| compound | symmetry | method | result |
|---|---|---|---|
| Li4RaB2N4 | C2/c | DFT (r2SCAN) | distance to the convex hull 0.0 meV/atom; atomisation energy per atom 4.60 eV per atom; calculated density 4.22 g/cm³; DFT+SOC formation energy -1.022 eV per atom |
| SrRh2(P2O7)2 | P-1 | DFT (r2SCAN) | distance to the convex hull 0.0 meV/atom; atomisation energy per atom 5.30 eV per atom; calculated density 4.23 g/cm³ |
| Na2(OH)Cl | P21/m | DFT (r2SCAN) | distance to the convex hull 2 meV/atom; atomisation energy per atom 3.43 eV per atom; calculated density 2.17 g/cm³ |
| Ba2Pd(OH)6 | P21/c | DFT (r2SCAN) | distance to the convex hull 0.0 meV/atom; atomisation energy per atom 4.22 eV per atom; calculated density 4.80 g/cm³ |
| CsBe2SbBr8 | R-3 | r²SCAN+rVV10 | distance to the convex hull 40 meV/atom; atomisation energy per atom 3.06 eV per atom; calculated density 4.25 g/cm³; DFT+SOC formation energy -1.121 eV per atom |
| Bi5Nb3O15 | Pnc2 | r²SCAN+rVV10 | distance to the convex hull 14 meV/atom; atomisation energy per atom 5.42 eV per atom; calculated density 8.03 g/cm³; DFT+SOC formation energy -2.029 eV per atom |
| Cs4OF | C2/m | r²SCAN+rVV10 | distance to the convex hull 0.0 meV/atom; atomisation energy per atom 2.73 eV per atom; calculated density 3.50 g/cm³ |
| C8H6Br2I3S6 | Cmcm | r²SCAN+rVV10 | distance to the convex hull 207 meV/atom; atomisation energy per atom 3.95 eV per atom; calculated density 2.95 g/cm³; DFT+SOC formation energy 0.106 eV per atom |
| ordered SrSe0.25S0.75 | P4/mmm | r²SCAN+rVV10 | distance to the convex hull 9 meV/atom; atomisation energy per atom 4.92 eV per atom; calculated density 3.89 g/cm³ |
| K2Yb2BiAs | P4mm | r²SCAN+rVV10 | distance to the convex hull 93 meV/atom; atomisation energy per atom 2.87 eV per atom; calculated density 5.52 g/cm³; DFT+SOC formation energy -0.855 eV per atom |
| RbLaSnSe3 | P21/m | r²SCAN+rVV10 | distance to the convex hull 49 meV/atom; atomisation energy per atom 4.27 eV per atom; calculated density 4.59 g/cm³; DFT+SOC formation energy -1.500 eV per atom |
| K2PaU2Se6 | C2/m | r²SCAN+rVV10 | distance to the convex hull 32 meV/atom; atomisation energy per atom 4.98 eV per atom; calculated density 5.87 g/cm³; DFT+SOC formation energy -1.605 eV per atom |
| Ca6N3Br2Cl | P-3m1 | DFT (r2SCAN) | distance to the convex hull 1 meV/atom; atomisation energy per atom 4.27 eV per atom; calculated density 3.33 g/cm³ |
| LaCeGeI2 | P3m1 | r²SCAN+rVV10 | distance to the convex hull 2 meV/atom; atomisation energy per atom 4.54 eV per atom; calculated density 5.43 g/cm³ |
| RbMnMo2O8 | C2/m | r²SCAN+U | distance to the convex hull 8 meV/atom; calculated density 3.62 g/cm³ |
| TiVIrAl | F-43m | DFT (r2SCAN) | distance to the convex hull 0.0 meV/atom; atomisation energy per atom 5.89 eV per atom; calculated density 9.08 g/cm³; DFT+SOC formation energy -0.870 eV per atom |